Computed values

Task: estimate the r2SCAN meta-GGA result for In3AgY2 (Fmmm, #69).
Answer: EFG V_zz (Ag) 6.99 ×10²¹ V/m² and Ag-site field-gradient asymmetry parameter 0.02

Q: What does r2SCAN meta-GGA give for GaAg2Ca8 (C2/m, #12)?
A: The EFG V_zz (Ag) is 1.75 ×10²¹ V/m², the Ag-site field-gradient asymmetry parameter is 0.21, the EFG V_zz (Ga) is 3.35 ×10²¹ V/m², the Ga-site field-gradient asymmetry parameter is 0.41, the magnitude of the Ga quadrupole coupling constant is 13.9 MHz and the highest-frequency Ga NQR line is 7.13 MHz.

Q: What does r2SCAN+U+rVV10 give for Fe2CaI8 (C2/m, #12)?
A: The mean Bader charge on calcium atoms is 1.52 e, the mean Bader charge on iron atoms is 1.14 e and the mean Bader charge on iodine atoms is -0.47 e.

Task: estimate the r2SCAN+rVV10 result for Ag2BiSbTe4 (I-4m2).
Answer: NN Ag–Te separation 2.99 Å, NN Bi–Te separation 3.05 Å and NN Sb–Te separation 3.05 Å

Q: What does r2SCAN meta-GGA give for Ag2CsAsO4 (I-42m, #121)?
A: The EFG V_zz (Cs) is -2.14 ×10²¹ V/m², the Cs-site field-gradient asymmetry parameter is 0.00, the magnitude of the Cs quadrupole coupling constant is 0.177 MHz, the highest-frequency Cs NQR line is 0.038 MHz, the EFG V_zz (Ag) is 8.41 ×10²¹ V/m² and the Ag-site field-gradient asymmetry parameter is 0.00.

Q: What does r2SCAN meta-GGA give for the (001) surface plane of InTi5Sb2 (I4/mcm, #140)?
A: The E_vac − E_F is 3.69 eV.

Q: What does r2SCAN+rVV10 give for Au3Rb2CsP2 (R-3m, #166)?
A: The EFG V_zz (Cs) is -8.71 ×10²¹ V/m², the Cs-site field-gradient asymmetry parameter is 0.00, the magnitude of the Cs quadrupole coupling constant is 0.722 MHz, the highest-frequency Cs NQR line is 0.155 MHz, the EFG V_zz (Rb) is 0.67 ×10²¹ V/m² and the Rb-site field-gradient asymmetry parameter is 0.00.

Task: estimate the HSE06 hybrid DFT result for the C_{O}–F_{i} pair in α-quartz SiO2 (remark: C_O–F_i(+3) can rearrange into a lower defect; C_O–F_i(+3) may not be converged; C_O–F_i can rearrange into a lower defect; the host may rearrange around C_O–F_i(+3)).
Answer: net spin moment at charge +3 0 Bohr magnetons

Q: What does r2SCAN meta-GGA give for CaHfTeO6 (P-31c)?
A: The electron occupation of the 2p subshell per oxygen atom is 5.0 and the occupied O 2p band center relative to the valence band maximum is -1.87 eV.

Task: estimate the r2SCAN meta-GGA result for Ga6CuRhBa2 (R-3m, #166).
Answer: formation enthalpy -0.47 eV per atom

Task: estimate the r2SCAN+rVV10 result for Ag3SbSe2S2 (C2, #5).
Answer: maximum phonon frequency 353 cm-1, maximum ω_LO(Γ) 353 cm-1, DOS-weighted average phonon frequency ω_av 138 cm-1, θ_D (from mean phonon frequency) 265 K, maximum phonon gap width Δω_max 78 cm-1 and zero-point energy 25.7 meV atom⁻¹

Task: estimate the GFN1-xTB (tight binding) result for Ga4PAs2Sb (P-4m2, #115).
Answer: shear modulus (VRH average) 26.96 GPa, polycrystalline Young's modulus (Hill) 70.33 GPa, elastic constant C11 98.42 GPa, elastic constant C12 34.25 GPa, elastic constant C13 46.36 GPa and elastic constant C33 87.88 GPa

Q: What does r2SCAN+rVV10 give for a Sn(110)/NiAs(10-10) junction?
A: The work of separation (WoS) is 1.41 J m⁻², the shortest interfacial contact distance is 2.62 Å and the ΔΦ (Sn relative to NiAs) is -0.517 eV.

Q: What does r2SCAN meta-GGA give for Ag3Ba2Ge (Pmm2, #25)?
A: The mean Bader charge on barium atoms is 1.28 e, the mean Bader charge on silver atoms is -0.58 e and the mean Bader charge on germanium atoms is -0.83 e.

Q: What does r2SCAN meta-GGA give for Ru2CoMn3As3 (Amm2, #38)?
A: The bulk modulus is 152 GPa.

Task: estimate the rev-vdW-DF2 result for PtSbTe (P213, #198) (remark: with spin-orbit coupling).
Answer: formation energy ΔE_cp relative to the most competing phases 41 meV atom⁻¹